formula  theory  E_v(film) - E_v(substrate) [eV]  E_c(film) - E_c(substrate) [eV]
InN (11-20)/AgAlO₂ (10-10) heterointerface  r2SCAN+rVV10 with HSE06 band edges  1.28  -0.91